Calculated properties

With DFT (PBEsol), we obtain for Si on the Al site (Si<sub>Al</sub>) (site 2 of 5) in Ga<sub>3</sub>Al<sub>5</sub>N<sub>7</sub>P (No. 156) (substituted fraction x = 1/15) a ΔE<sub>sub</sub> of 2.3 eV.

Calculations on K on the Sr site (K<sub>Sr</sub>) (site 3 of 3) in Sr<sub>3</sub>Sc<sub>4</sub>O<sub>9</sub> (No. 146) (substituted fraction x = 1/6) with SevenNet-l3i5 (machine-learned potential) (remark: doubtful) yield a ΔE<sub>sub</sub> of 3.5 eV.

Calculations on Si on the P site (Si<sub>P</sub>) (site 7 of 7) in In<sub>4</sub>Ga<sub>3</sub>P<sub>7</sub> (No. 160) (substituted fraction x = 1/21) with DFT-LDA (remark: doubtful: it includes the strain energy of another functional's geometry) yield a ΔE<sub>sub</sub> of 1.6 eV.

With HSE06 hybrid DFT, we obtain for Cd on the In site (Cd<sub>In</sub>) in AgInSn (No. 216) (substituted fraction x = 1/8) (remark: doubtful: it includes the strain energy of another functional's geometry) a ΔE<sub>sub</sub> of 0.1 eV.

With r2SCAN meta-GGA, we obtain for Ag substituting for Mg in Mg4As3 (I-43d) (1 in 16) a ΔE<sub>sub</sub> of 0.7 eV.

With DFT (PBEsol), we obtain for Fe on the Ni site (Fe<sub>Ni</sub>) in Ni<sub>2</sub>Zn<sub>3</sub>Ge (No. 227) (substituted fraction x = 1/8) a ΔE<sub>sub</sub> of 0.7 eV.

Calculations on P on the Se site (P<sub>Se</sub>) (site 1 of 2) in Y<sub>5</sub>PtSe<sub>4</sub> (No. 69) (substituted fraction x = 1/12) with BEEF-vdW (remark: doubtful: it includes the strain energy of another functional's geometry) yield a ΔE<sub>sub</sub> of 0.2 eV.

With r2SCAN meta-GGA, we obtain for O on the N site (O<sub>N</sub>) (site 3 of 3) in B<sub>3</sub>N<sub>2</sub>P (No. 21) (substituted fraction x = 1/8) a ΔE<sub>sub</sub> of -0.6 eV.

Calculations on Cs substituting for K (next to 6 Bi and 8 K) in K5AuBi2 (R-3m) (1 in 20) with PET-OMat-S (machine-learned potential) yield a ΔE<sub>sub</sub> of 0.0 eV.

Calculations on Al on the Hg site (Al<sub>Hg</sub>) in MnHgTe<sub>2</sub> (No. 166) (substituted fraction x = 1/7) with DFT-LDA (remark: doubtful: it includes the strain energy of another functional's geometry) yield a ΔE<sub>sub</sub> of 0.5 eV.

Calculations on W on the Si site (W<sub>Si</sub>) in wurtz-stannite copper zinc silicon sulfide (substituted fraction x = 1/4) with MACE-MPA-0 (machine-learned potential) yield a ΔE<sub>sub</sub> of 1.8 eV.

Calculations on an antimony-for-selenium substitution (Sb_Se) (site 2 of 3) in Re₂SSe₃ (No. 2) (on 1 of 18 sublattice sites) with r2SCAN+D3(BJ) yield a ΔE<sub>sub</sub> of 1.9 eV.

Calculations on Hf on the In site (Hf<sub>In</sub>) in A15 Nb<sub>3</sub>In (substituted fraction x = 1/8) with mBEEF (remark: doubtful: it includes the strain energy of another functional's geometry) yield a ΔE<sub>sub</sub> of -0.2 eV.

Calculations on Ga on the In site (Ga<sub>In</sub>) (next to 2 N and 2 P) in In<sub>3</sub>NP<sub>2</sub> (No. 119) (substituted fraction x = 1/15) with SevenNet-0 (machine-learned potential) yield a ΔE<sub>sub</sub> of -0.5 eV.

Calculations on Ta substituting for Sc in Sc2Pd8Te (P4/mmm) (1 in 6) with PET-OMAD-S (machine-learned potential) yield a ΔE<sub>sub</sub> of 1.1 eV.

Calculations on Cs on the Rb site (Cs<sub>Rb</sub>) in RbH<sub>3</sub>O<sub>2</sub> (No. 36) (substituted fraction x = 1/6) with HSE06 hybrid DFT yield a ΔE<sub>sub</sub> of 0.1 eV.

With HSE06 hybrid DFT, we obtain for Na substituting for Zr in Hf3Zr3FeBi2 (P31m) (1 in 9) a ΔE<sub>sub</sub> of 1.0 eV.

Calculations on Cd substituting for In in Ba2InGa3Ge4 (P-4m2) (1 in 4) with SOGGA (remark: doubtful: it includes the strain energy of another functional's geometry) yield a ΔE<sub>sub</sub> of -0.2 eV.

Calculations on W substituting for Pd in PdTe2 (P-3m1) (1 in 9) with MS1 (remark: doubtful: it includes the strain energy of another functional's geometry) yield a ΔE<sub>sub</sub> of 2.9 eV.

With MACE-MPA-0 (machine-learned potential), we obtain for Nb on the Ti site (Nb<sub>Ti</sub>) (next to 3 C) in Ti<sub>5</sub>Al<sub>2</sub>C<sub>2</sub>N (No. 166) (substituted fraction x = 1/20) a ΔE<sub>sub</sub> of 0.4 eV.

With r2SCAN meta-GGA, we obtain for Fe on the Co site (Fe<sub>Co</sub>) in RhCo<sub>8</sub>S<sub>8</sub> (No. 139) (substituted fraction x = 1/16) a ΔE<sub>sub</sub> of 0.4 eV.

With DFT (PBEsol), we obtain for Ge on the Bi site (Ge<sub>Bi</sub>) in La<sub>3</sub>Sn<sub>4</sub>Bi (No. 140) (substituted fraction x = 1/4) a ΔE<sub>sub</sub> of 0.0 eV.

With r2SCAN+D3(BJ)-ATM, we obtain for P on the As site (P_{As}) in RbK₂Cu₃As₂ (No. 166) (on 1 of 8 sublattice sites) a ΔE<sub>sub</sub> of -0.1 eV.

With DFT-LDA, we obtain for Sn on the Ga site (Sn<sub>Ga</sub>) (site 1 of 2) in barium gallate (No. 9) (substituted fraction x = 1/8) (remark: doubtful: it includes the strain energy of another functional's geometry) a ΔE<sub>sub</sub> of 1.6 eV.